Simulation summary

At the r²SCAN level, a (10-11) slab of Re2FeB (P6_3/mmc) shows a surface energy per unit area of 2.18 J m-2. According to r2SCAN+U+rVV10, KNiInCl6 (P312) has a volume of 26.6 A^3/atom.